* BaBiCuS3 in Cmcm: r2SCAN meta-GGA cell volume 578.3 Å³, number of atoms in the cell 24
* Zr3N2 in Immm: BEEF-vdW cell volume 147.8 Å³, number of atoms in the cell 10, volume per atom 14.78 Å³
* Pd4Pt2Si3 in Amm2: DFT (PBEsol) volume of the conventional unit cell 253.5 Å³, number of atoms in the cell 18
* Y3Mg3Co4 in Amm2: r2SCAN meta-GGA cell volume (20 atoms) 406.2 Å³
* BaInSiH in P3m1: HSE06 hybrid DFT unit cell volume (4 atoms) 93.08 Å³
* In2Te4S in C2/m: PET-MAD-S 1.6+D3(BJ) (machine-learned potential) cell volume 444.8 Å³, number of atoms in the cell 14, volume per atom 31.77 Å³
* MgCu2 in Fd-3m: EAM (force field) unit-cell volume 365.0 Å³, number of atoms in the cell 24
* BiInSe2Te in R3m: SevenNet-l3i5+D3(BJ) (machine-learned potential) cell volume V (hexagonal axes) 416.3 Å³, number of atoms in the cell 15, volume per atom 27.75 Å³